| formula | space group | method | remark | result |
|---|---|---|---|---|
| SrSc2Ni3 intermetallic | P4/mmm | r2SCAN meta-GGA | metallic, and in good metals electrons carry most of the heat | bulk over shear modulus 2.25; longitudinal sound speed 4.73 km/s; transverse sound speed 2.50 km/s; mean sound speed 2.79 km/s; Debye temperature 318 K; minimum lattice thermal conductivity 0.79 W/(m K) |
| potassium silver niobium telluride K2AgNbTe4 | Fddd | r2SCAN+rVV10 | - | electrons per atom (filled shells, Te 5s) 1.8; band centre from the valence band top (filled shells, Te 5s) -10.49 eV; electrons per atom (filled shells, Te 5p) 4.6; band centre from the valence band top (filled shells, Te 5p) -1.89 eV |
| vanadium iron antimonide VFeSb | P63/mmc | PBEsol+DMFT | - | largest lasting moment of a d shell in the paramagnet 0.903 μB; largest instantaneous moment of a d shell 2.126 μB |
| silver copper chloride Ag5CuCl8 | I-4 | HSE06 hybrid DFT | - | calculated gap of one spin 3.42 eV |